Simulation summary

1. Pb3Bi2Te6 in R-3m, (0001) surface: the study of adsorption in HSE06 (starting from r2SCAN+rVV10's structures) adsorption energy of H by HSE06 1.24 eV
2. orthorhombic FeY3O6(110) surface in Cmc2_1, slab: large: the study of adsorption in HSE06 (starting from r2SCAN's structures) adsorption energy of H by HSE06 -0.27 eV
3. rhombohedral Au12Pd5La2(01-12) surface in R-3m: the study of adsorption in HSE06 (starting from r2SCAN's structures) adsorption energy of H by HSE06 -0.339 eV
4. ZrRhCu2 in Pmmn, (201) surface: the study of adsorption in HSE06 (starting from r2SCAN's structures) adsorption energy of H by HSE06 -0.844 eV